First-principles data

When SrMgGa in #12 is calculated with r2SCAN, the CIELAB lightness L* is 80, the CIE 1976 a* coordinate is 3, the colour coordinate b* is 1 and the colour coordinate C* (CIELAB) is 3.
When U3Co2Ge7 in Cmmm is calculated with r2SCAN, the U 6d electron count per atom (filled states) is 2.8, the mean energy of the filled uranium 6d states measured from the Fermi level is -3.55 eV, the U 5f electron count per atom (filled states) is 3.0, the mean energy of the filled uranium 5f states measured from the Fermi level is -0.77 eV, the Co 3d electron count per atom (filled states) is 8.0 and the mean energy of the filled cobalt 3d states measured from the Fermi level is -2.08 eV.
We ran r²SCAN+rVV10 on CdSe(10-10) [P63mc] on an AgYTe2(101) [P-421m] substrate and found that its ideal work of separation (W_sep) is 0.76 J/m^2, its smallest cross-interface atomic separation is 2.79 Å and its dipole potential step across the interface is -0.17 eV.
When Hf2AlSi2 in #71 is calculated with PBEsol, the DOS within ~0.2 eV of E_F is 0.402 states/eV per atom, the shear modulus (VRH average) is 86.83 GPa, the VRH Young's modulus is 217.6 GPa, the polycrystalline Poisson's ratio ν (Hill average) is 0.253, the longitudinal sound velocity v_l (polycrystalline) is 5.430 km/s and the transverse sound velocity v_t of the polycrystalline aggregate is 3.122 km/s.